Computed values

Calculations on the neutral ruthenium vacancy in RuCo$_2$Cu (space group P4/mmm) (32-atom cell, chemical potentials of the pure elements) with r2SCAN meta-GGA yield a defect formation energy of 1.97 eV.